{"compound": "a-Bi14.5La10.6W6.7Te3.5O64.7", "method": "r2SCAN+rVV10", "remark": "a learned potential made the glass", "vibrational entropy S_vib at 300 K [k_B per atom]": 3.20, "zero point energy E_ZP [meV/atom]": 57.1}
{"compound": "BTe4Y5", "space_group": "I4, #79", "method": "r2SCAN+rVV10", "energy above the ground-state hull [meV/atom]": 37, "E_coh [eV per atom]": 5.18, "electronic DOS g(E_F) [per eV per atom]": 0.40, "unrenormalised electronic heat capacity coefficient [mJ/(mol K²)]": 9.3, "D_calc [g/cm^3]": 5.88, "formation energy per atom including spin-orbit coupling [eV per atom]": -1.368}